[r²SCAN] Y2IrBr2 in P63/mmc: minimum plasma energy over polarizations = 0.45 eV, solar-weighted absorptance of a planar surface = 67 %, localised surface plasmon Q factor (−ε_1/ε_2) for 633 nm light = 0.00, power reflection coefficient at 633 nm = 19 %, daylight transmittance at a film thickness of 10 nm = 59 %
[r²SCAN] Al7Si2N9 in Pnma: density ρ = 3.20 g cm⁻³, cohesive energy (E_coh) = 5.76 eV per atom
[PBE] YGa in Cmcm: magnetization M = 0.00 Bohr magnetons per atom
[r2SCAN+D4] Cd3Se2Br2 in P-4m2: magnetization M = 0.00 Bohr magnetons per atom